Calculated properties

r2SCAN predicts that trigonal Os<sub>6</sub>WHf<sub>2</sub>Sc<sub>3</sub> in P-3m1 has a unit cell volume (12 atoms) of 196.1 Å³ and a volume per atom of 16.34 Å³.

r2SCAN gives Hf2ZrN4 in Pnma a volume of the conventional unit cell of 335.4 Å³ and a number of formula units Z of 4.

r2SCAN gives tetragonal BaGeN<sub>2</sub> in I-42d a unit-cell volume (16 atoms) of 252.3 Å³.

PBEsol gives tetragonal PbTi<sub>5</sub>Si<sub>2</sub> in I4/mcm a cell volume V (Z = 4) of 527.0 Å³.

PBEsol predicts that Sn3Pb3STe5 in Cm has a conventional cell volume of 738.0 Å³ and a number of formula units Z of 2.

r2SCAN+rVV10 gives trigonal Mg<sub>4</sub>O<sub>5</sub>H<sub>2</sub> in P-3m1 a conventional cell volume (11 atoms) of 93.72 Å³.

PBE gives hexagonal SnTa<sub>3</sub>Te<sub>6</sub> in P6<sub>3</sub>/mcm a conventional cell volume of 595.0 Å³ and a number of atoms in the cell of 20.

BLYP gives tetragonal W<sub>3</sub>V in P4/mmm a cell volume (4 atoms) of 64.16 Å³ and a volume per atom of 16.04 Å³.

PBE predicts that trigonal Mg<sub>4</sub>S<sub>2</sub>SeTe in P3m1 has a conventional cell volume of 212.4 Å³ and a number of formula units Z of 1.

r2SCAN predicts that PdAu2 in C2/m has a unit-cell volume (Z = 4) of 199.2 Å³.

SevenNet-l3i5 (machine-learned potential) gives monoclinic GeSi<sub>3</sub> in Cm a cell volume V of 353.3 Å³, a number of formula units Z of 4 and a volume per atom of 22.08 Å³.

MACE-MPA-0+D3(BJ) (machine-learned potential) predicts that tetragonal CClN in I4mm has a unit cell volume (Z = 2) of 148.8 Å³.

r2SCAN predicts that cubic GaHf<sub>4</sub>O<sub>8</sub> in F-43m has a unit-cell volume (Z = 4) of 779.8 Å³.

PET-OMAD-S (machine-learned potential) gives hexagonal Al<sub>6</sub>Au<sub>3</sub>AgSr<sub>2</sub> in P-6m2 a cell volume V of 234.1 Å³, a number of formula units Z of 1 and a volume per atom of 19.51 Å³.

PBEsol+U gives MgZn3O4 in Pmm2 a unit cell volume of 94.95 Å³ and a number of atoms in the cell of 8.

PBE predicts that spinel Cr<sub>2</sub>MnS<sub>4</sub> (remark: not the ground state) has a unit cell volume of 1037 Å³ and a number of formula units Z of 8.

PET-OMAD-S (machine-learned potential) gives trigonal Al<sub>3</sub>Pt<sub>2</sub> in P-3m1 a unit cell volume of 79.30 Å³, a number of atoms in the cell of 5 and a volume per atom of 15.86 Å³.

r2SCAN gives hexagonal Zn<sub>3</sub>YAs<sub>3</sub> in P6<sub>3</sub>/mmc a unit cell volume (Z = 2) of 298.6 Å³.

r2SCAN gives tetragonal CdPb<sub>6</sub>Se<sub>7</sub> in I4/mmm a unit cell volume of 804.1 Å³, a number of atoms in the cell of 28 and a volume per atom of 28.72 Å³.

HSE06 predicts that AgAu7CuSn2 in Cm has a conventional cell volume (Z = 2) of 412.8 Å³ and a volume per atom of 18.77 Å³.

r2SCAN+U predicts that monoclinic MoWO<sub>6</sub> in Pc has a unit cell volume of 215.7 Å³ and a number of formula units Z of 2.

BLYP gives Fe2P-type Pt<sub>2</sub>Ge in P-62m a cell volume V of 154.3 Å³ and a number of atoms in the cell of 9.

r2SCAN+rVV10 gives trigonal Cu<sub>2</sub>Ni<sub>3</sub>Co in P-3m1 a unit-cell volume (Z = 2) of 129.2 Å³ and a volume per atom of 10.77 Å³.

PBEsol gives tetragonal TaWGe<sub>2</sub>Si<sub>2</sub> in P4/mmm a conventional cell volume (Z = 1) of 87.43 Å³ and a volume per atom of 14.57 Å³.